{"compound": "BeMg2SeTe2", "space_group": "Imm2", "system": "-1.2% biaxial strain in the (010) plane", "method": "DFT (r2SCAN)", "median optical transition energy E_med [eV]": 5.834, "E(ε) − E(0) [meV/atom]": 2.047, "mean biaxial stress (tension positive) [GPa]": -0.991}